Simulation summary

ScPtCuZn (#216); r²SCAN; C11: 154 GPa; C12: 129 GPa; C44: 54.1 GPa
C6H5FN2O4 (#7); r²SCAN+rVV10 (remark: elastically unstable); C11: 15.5 GPa; C12: 8.6 GPa; C13: 11.7 GPa; C22: 13.5 GPa; C23: 8.1 GPa; C33: 25.6 GPa